Calculated properties

compound & symmetry & system & theory & remark & result \\
\hline
monoclinic HfCo$_2$Te$_3$ & P2$_1$/m & - & r2SCAN+rVV10 & - & cell volume per atom 24.4 Å³/atom \\
monoclinic In$_2$Ag$_2$Te$_3$S & C2 & - & r2SCAN & - & K$_0$ 44 GPa \\
tetragonal MoLa$_3$N$_5$ & I4/mcm & holes in the valence band & r2SCAN+SOC & The undoped crystal's own electrons and holes change the coefficient by 10 μV/K or more up to 10¹⁹ per cm³ at 900 K, and the second set's often at heavier doping and lower temperature too. Those values hang on the gap, and on giving electrons and holes the same relaxation time. r2SCAN usually makes a gap too narrow. HSE06 gives these bands a gap of 1.48 eV & maximum power factor divided by relaxation time at room temperature 26 ×10¹⁰ W/(m K² s); maximum power factor divided by relaxation time at 600 K 62 ×10¹⁰ W/(m K² s); maximum power factor divided by relaxation time at 900 K 86 ×10¹⁰ W/(m K² s) \\
triclinic FeLiHP$_2$O$_7$ & P$\bar{1}$ & - & HSE06 & - & highest Fe on-site moment magnitude within atom-centered spheres 3.43 μ_B \\